| Compound | Space group | Theory | Electronic contribution to the dielectric constant as entered in AMSET |
|---|---|---|---|
| AlBi3S6 | Cmc21 | perturbation theory (r2SCAN) | 10.6 |
| YPS | Pnma | perturbation theory (r2SCAN) | 10.7 |